crystal	symmetry	theory	remark	result
TiIrSi	Pnma	PET-MAD-S 1.6 (machine-learned potential)	-	unit cell volume 173.9 Å³; number of atoms in the cell 12
HfTiO4	Pmmm	PET-OMat-S (machine-learned potential)	-	unit cell volume 141.0 Å³; number of atoms in the cell 12; volume per atom 11.75 Å³
Sc6Sn2As	P-62m	hybrid DFT (HSE06)	-	unit cell volume 200.0 Å³; number of formula units Z 1
LaBiOSe2	P4/nmm	r²SCAN+rVV10	-	unit cell volume (10 atoms) 249.1 Å³; volume per atom 24.91 Å³
MgPb2Sn2S5	R3m	hybrid DFT (HSE06)	-	unit cell volume (hexagonal axes) 719.9 Å³; number of atoms in the cell 30
Ti6NiIn2	P-62m	DFT (r2SCAN)	-	unit cell volume 159.7 Å³; number of atoms in the cell 9
ZnIn4ON4	R3m	r²SCAN+rVV10	-	unit cell volume (hexagonal axes, Z = 3) 445.2 Å³
Ba4ZnAu	P4/mmm	DFT (r2SCAN)	-	unit cell volume (6 atoms) 258.6 Å³
Li3CrF6	R3	r²SCAN+U	-	unit cell volume (hexagonal axes, Z = 3) 290.4 Å³
Pd2CuAl	Fmmm	AM05	-	unit cell volume 213.7 Å³; number of atoms in the cell 16; volume per atom 13.35 Å³
AuMnC2O6	R-3	PW91	-	unit cell volume (hexagonal axes, 30 atoms) 339.5 Å³; volume per atom 11.32 Å³
Sr4AuN	I41/a	DFT (r2SCAN)	-	unit cell volume 800.9 Å³; number of formula units Z 4
orthorhombic perovskite BaTiO3	-	rigid-ion Morse (force field)	doubtful	unit cell volume (Z = 2) 128.2 Å³; volume per atom 12.82 Å³
CdMg5Te6	C2	MACE-MPA-0 (machine-learned potential)	-	unit cell volume 663.6 Å³; number of formula units Z 2
Al6N2P3As	P3m1	PET-OMat-S (machine-learned potential)	-	unit cell volume 210.6 Å³; number of atoms in the cell 12
In2AlSb3	P3m1	DFT (PBE)	-	unit cell volume 412.3 Å³; number of atoms in the cell 12; volume per atom 34.35 Å³